DFT results

* gamma-Be2(BO3)F: derived from diffusion Monte Carlo on cohesion (with LDA's fixed nodes) and from the RPA on formation and cohesion (on r²SCAN's orbitals) RPA underbinding in the cohesive energy 0.29 eV/atom